Crystal & Space group & Method & Result \\
\hline
Pb2TiZrO6 & P4/mmm & SevenNet-0 (machine-learned potential) & unit cell volume 138.0 Å³; number of atoms in the cell 10 \\
Hf2ZrAlC2 & P63/mmc & r2SCAN & unit cell volume 186.0 Å³; number of atoms in the cell 12 \\
Sr3LiPd3 & Cmcm & PBEsol & unit cell volume 684.4 Å³; number of atoms in the cell 28 \\
CaTiAs & P4/nmm & r2SCAN & unit cell volume (Z = 2) 126.6 Å³ \\
LaSe3 & Pm-3m & PBE & unit cell volume (Z = 1) 94.68 Å³ \\
HfCu4Au & F-43m & MACE-MPA-0 (machine-learned potential) & unit cell volume (Z = 4) 334.7 Å³; volume per atom 13.95 Å³ \\
ZrTa5Mo6 & Immm & PBEsol & unit cell volume (Z = 2) 397.1 Å³ \\
BeCdSeTe & Pmm2 & PET-MAD-S 1.6 (machine-learned potential) & unit cell volume 101.5 Å³; number of formula units Z 1; volume per atom 25.38 Å³ \\
NaAgGa2Te4 & I-4 & PBEsol & unit cell volume 506.8 Å³; number of atoms in the cell 16 \\
AuCu3-type LaPd3 & - & HSE06+D3 & unit cell volume (Z = 1) 69.60 Å³ \\
VNi6Cu & P-6m2 & r2SCAN & unit cell volume 86.16 Å³; number of formula units Z 1 \\
Zn2GeBr6 & C2/c & r²SCAN+rVV10 & unit cell volume (Z = 4) 1058 Å³; volume per atom 29.40 Å³ \\
BaPtSb & P-6m2 & r2SCAN & unit cell volume (Z = 1) 89.55 Å³ \\
Y2PCl2 & P-3m1 & r²SCAN+rVV10 & unit cell volume (Z = 1) 123.7 Å³; volume per atom 24.73 Å³ \\
CoCu2Al7 & I4/mmm & r2SCAN & unit cell volume 594.0 Å³; number of formula units Z 4 \\
CrFe2Pd4 & C2/m & r2SCAN & unit cell volume (Z = 8) 794.1 Å³ \\